First-principles data

r2SCAN+rVV10 with HSE06 band edges predicts that bromine on the arsenic site in zinc blende InAs (F-43m) (at the chemical potential limit most favorable to the defect) has a formation energy with Fermi level in mid gap of 0.42 eV.

r2SCAN+rVV10 with HSE06 band edges predicts that a vacancy on the selenium sublattice in monoclinic Hg2P2Se6 (C2/c) (Wyckoff site 8f, x = 0.21, y = 0.11, z = 0.16, optimal growth conditions for forming this defect) has a formation energy with Fermi level in mid gap of 0.36 eV.

r2SCAN with HSE06 band edges predicts that titanium on the tantalum site in orthorhombic TaRhSr4O8 (Cmmm) (at the chemical potential limit most favorable to the defect) (remark: further charges may be stable) has a formation energy with Fermi level in mid gap of -1.02 eV.

r2SCAN+rVV10 with HSE06 band edges predicts that interstitial O in BiO(IO3) (Pca21) (in equilibrium with the phases into which the crystal would decompose) has a formation energy with Fermi level in mid gap of 1.56 eV.

r2SCAN with HSE06 band edges gives Pm on Sr's site in SrZnAsF (P4/nmm) (in the growth that favours it most) (remark: further charges may be stable) a formation energy with Fermi level in mid gap of 0.34 eV.

r2SCAN with HSE06 band edges gives magnesium on the yttrium site in yttrium gallium garnet (Ga5Y3O12) (at the chemical potential limit most favorable to the defect) (remark: further charges may be stable) a formation energy with Fermi level in mid gap of 1.31 eV.

r2SCAN+rVV10 with HSE06 band edges predicts that a cadmium-on-zinc antisite in orthorhombic ordered Cd0.5Zn0.5Se (Pmn2_1) (at the chemical potential limit most favorable to the defect) has a formation energy with Fermi level in mid gap of 0.01 eV.

r2SCAN with HSE06 band edges gives hydrogen at an interstitial site in o-Zr3N4 (at the chemical potential limit most favorable to the defect) a formation energy with Fermi level in mid gap of 0.70 eV.

r2SCAN+rVV10 with HSE06 band edges gives Al on Zn's site in Zn3BeTe4 (P-43m) (in the growth that favours it most) a formation energy with Fermi level in mid gap of 0.55 eV.

r2SCAN with HSE06 band edges predicts that potassium on the barium site in monoclinic BaSi2O5 (Wyckoff site 8f, x = 0.16, y = 0.45, z = 0.44, optimal growth conditions for forming this defect) (remark: further charges may be stable) has a formation energy with Fermi level in mid gap of 0.00 eV.

r2SCAN+rVV10 with HSE06 band edges gives magnesium on the indium site in orthorhombic InScS3 (Cmc2_1) (at the chemical potential limit most favorable to the defect) a formation energy with Fermi level in mid gap of 0.41 eV.

r2SCAN with HSE06 band edges gives In vacancy in Sc2In4O9 (P-3c1) (site 4d at 1/3 2/3 0.02, in the growth that favours it most) (remark: further charges may be stable) a formation energy with Fermi level in mid gap of 4.58 eV.

r2SCAN+rVV10 with HSE06 band edges gives Mg on Sn's site in Cu2MgSnTe4 (I-4) (in the growth that favours it most) (remark: further charges may be stable) a formation energy with Fermi level in mid gap of 1.10 eV.

r2SCAN+rVV10 with HSE06 band edges gives vanadium on the bismuth site in rhombohedral Bi2Se2S (R3m) (at (0, 0, 0.2) on Wyckoff site 3a, growth optimized to form this defect) a formation energy with Fermi level in mid gap of 0.94 eV.

r2SCAN with HSE06 band edges gives chlorine on the oxygen site in pyrochlore Y2Ge2O7 (Fd-3m) (Wyckoff site 48f, x = 0.42, y = 0.12, z = 0.12, optimal growth conditions for forming this defect) a formation energy with Fermi level in mid gap of 2.30 eV.

r2SCAN with HSE06 band edges predicts that chlorine on the oxygen site in orthorhombic BeKPO4 (Pna2_1) (at (0.25, 0.04, 0.23) on Wyckoff site 4a, growth optimized to form this defect) (remark: further charges may be stable) has a formation energy with Fermi level in mid gap of 2.34 eV.

r2SCAN+rVV10 with HSE06 band edges predicts that Mg vacancy in Mg3CdTe4 (P-4m2) (site 2f at 0.5 0.5 0.25, in the growth that favours it most) has a formation energy with Fermi level in mid gap of 1.40 eV.

r2SCAN with HSE06 band edges predicts that sodium on the silicon site in zinc blende Ge0.5Si0.5 (at the chemical potential limit most favorable to the defect) has a formation energy with Fermi level in mid gap of 3.40 eV.

r2SCAN+rVV10 with HSE06 band edges predicts that a vacancy on the scandium sublattice in monoclinic Sc2NdNa3Te6 (C2/m) (at the chemical potential limit most favorable to the defect) (remark: further charges may be stable) has a formation energy with Fermi level in mid gap of 1.20 eV.

r2SCAN with HSE06 band edges predicts that calcium on the samarium site in monoclinic SmI3O9 (P2_1/c) (in equilibrium with the host's decomposition products) has a formation energy with Fermi level in mid gap of 0.39 eV.

r2SCAN with HSE06 band edges gives fluorine on the selenium site in rhombohedral ordered ZnSe0.8S0.2 (R3m) (at (0, 0, 0.15) on Wyckoff site 3a, growth optimized to form this defect) a formation energy with Fermi level in mid gap of 1.12 eV.

r2SCAN+rVV10 with HSE06 band edges predicts that copper on the magnesium site in zinc blende MgSe (F-43m) (at the chemical potential limit most favorable to the defect) has a formation energy with Fermi level in mid gap of 0.77 eV.

r2SCAN+rVV10 with HSE06 band edges gives Ge vacancy in Ge2SiAs3 (C2/m) (site 4i at 0.26 0 0.7, in the growth that favours it most) (remark: further charges may be stable) a formation energy with Fermi level in mid gap of 1.42 eV.

r2SCAN with HSE06 band edges gives boron on the carbon site in 15R-SiC (at (0, 0, 0.05) on Wyckoff site 3a, growth optimized to form this defect) (remark: further charges may be stable) a formation energy with Fermi level in mid gap of 1.47 eV.

r2SCAN with HSE06 band edges gives arsenic on the germanium site in trirutile Li2GeF6 (at the chemical potential limit most favorable to the defect) (remark: further charges may be stable) a formation energy with Fermi level in mid gap of 0.34 eV.

r2SCAN with HSE06 band edges gives a vacancy on the gallium sublattice in triclinic Ga3ZnON3 (P1) (Wyckoff position 1a at (0.5, 0.0, 0.51), chemical potentials set by the host's decomposition phases) (remark: further charges may be stable) a formation energy with Fermi level in mid gap of 6.09 eV.

r2SCAN with HSE06 band edges gives nitrogen on the oxygen site in cubic TiZrBa2O6 (Fm-3m) (at the chemical potential limit most favorable to the defect) a formation energy with Fermi level in mid gap of 1.99 eV.

r2SCAN with HSE06 band edges predicts that chlorine on the oxygen site in tetragonal SnZn2O4 (P4_122) (8d site (0.01, 0.26, 0.76), growth conditions most favorable to the defect) has a formation energy with Fermi level in mid gap of 0.12 eV.

r2SCAN+rVV10 with HSE06 band edges predicts that tin on the gallium site in zinc blende GaSb (F-43m) (at the chemical potential limit most favorable to the defect) (remark: further charges may be stable) has a formation energy with Fermi level in mid gap of 0.46 eV.

r2SCAN with HSE06 band edges gives phosphorus on the silicon site in C40 CrSi2 (P6_222) (at the chemical potential limit most favorable to the defect) (remark: further charges may be stable) a formation energy with Fermi level in mid gap of 1.10 eV.

r2SCAN with HSE06 band edges predicts that a vacancy on the oxygen sublattice in cubic La2O3 (at the chemical potential limit most favorable to the defect) has a formation energy with Fermi level in mid gap of -1.66 eV.

r2SCAN+rVV10 with HSE06 band edges predicts that Te vacancy in La2MgZnTe5 (Cmc21) (site 4a at 0 0.29 0.02, in the growth that favours it most) (remark: further charges may be stable) has a formation energy with Fermi level in mid gap of 1.51 eV.